Calculated properties

V2Ca2O7 [P4_12_12, No. 92] / derived from HSE06, and from the study of self-trapping (r2SCAN, with the carrier's self-interaction removed), with any spin-orbit correction / calculated bandgap with any SOC correction, minus the depth of the electron polaron level 3.13 eV